First-principles data

lithium azide (LiN3) [No. 166]
functional: r2SCAN
unit cell volume (hexagonal axes, Z = 3): 129.3 Å³

silicon sesquitelluride (Si2Te3) [No. 162]
functional: rev-vdW-DF2
unit cell volume: 280.9 Å³
number of atoms in the cell: 10